Computed values

| crystal | space group | case | theory | result |
|---|---|---|---|---|
| melilite-type CoGe₂O₇Sr₂ | - | (101) slab, outermost layer O (out of GeO), subsurface Sr, O, O, Ge (out of GeO) and O | r2SCAN+U | moment within spheres of topmost atoms (Co) 2.42 μB |
| Na₂O₃Ru | #15 | (111) slab, outermost layer O, subsurface O and Na₃Ru | r2SCAN | moment within spheres of topmost atoms (Ru) 1.04 μB |